In experiments on unstrained VB2 (P6/mmm), the Sommerfeld coefficient is 4.83 mJ/(mol K²). We ran PBEsol+DMFT on VB2 (space group R-3m) (+0.8% uniaxial strain along [0001]) and found that its Sommerfeld constant is 1.272 mJ/(mol K²). When NiTeBr (space group R3m) (on the lattice of RhTeBr) is calculated with PBEsol+DMFT, the Sommerfeld constant is 7.827 mJ/(mol K²). We ran PBEsol+DMFT on FeV2S6 (space group C2/m) and found that its Sommerfeld constant is 11.547 mJ/(mol K²). We ran PBEsol+DMFT on NbSn (space group I4/mmm) and found that its Sommerfeld constant is 4.346 mJ/(mol K²). We ran PBEsol+DMFT on NbFeIrNi (space group Pmmm) (-4.5% biaxial strain parallel to (001)) and found that its Sommerfeld constant is 15.544 mJ/(mol K²). When SrRh2Sn2 (space group I4/mmm) is calculated with PBEsol+DMFT, the Sommerfeld constant is 4.590 mJ/(mol K²). We ran PBEsol+DMFT on Sn3NbN (space group Pm-3m) and found that its Sommerfeld constant is 8.580 mJ/(mol K²). We ran PBEsol+DMFT on Ta4WRu (space group P4/mmm) and found that its Sommerfeld constant is 7.638 mJ/(mol K²). When Nb3O2N (space group P4/mmm) is calculated with PBEsol+DMFT, the Sommerfeld constant is 2.676 mJ/(mol K²). When NiAl4 (space group I4/mmm) is calculated with PBEsol+DMFT, the Sommerfeld constant is 4.040 mJ/(mol K²). When Ni3SnN (space group Pm-3m) (+3% biaxial strain in the (111) plane) is calculated with PBEsol+DMFT, the Sommerfeld constant is 11.070 mJ/(mol K²). We ran PBEsol+DMFT on YTaNbGe2 (space group F222) and found that its Sommerfeld constant is 3.790 mJ/(mol K²). We ran PBEsol+DMFT on Pd2Te (space group P6_3/mmc) and found that its Sommerfeld constant is 4.254 mJ/(mol K²). When Hf3NbC2N2 (space group P-6m2) (constrained to the Hf3ZrC2N2 lattice) is calculated with PBEsol+DMFT, the Sommerfeld constant is 4.864 mJ/(mol K²). When Sr2CuO4 (space group I4/mmm) (pressure: 4 GPa) is calculated with PBEsol+DMFT, the Sommerfeld constant is 1.995 mJ/(mol K²). When Sc2Mn2Ga2C (space group C2/m) is calculated with PBEsol+DMFT, the Sommerfeld constant is 15.428 mJ/(mol K²).